Simulation summary

PBEsol+DMFT run on Sc2Ni6Si (#164) finished: electronic heat capacity coefficient = 13.554 mJ/(mol K²)